{"formula": "K₃LuSi₂O₆(OH)₂", "sg": "P1̄", "xc": "r²SCAN", "magnetic moment [μB per formula unit]": 0.00}
{"formula": "K₅Mo₂O₈(OH)·H₂O", "sg": "P2₁/m", "xc": "r²SCAN", "magnetic moment per formula unit [μB]": 0.00}